Simulation summary

* Ti5Ge3 (space group P63/mcm): r2SCAN+rVV10 spin moment per Ti atom 0.00 μ_B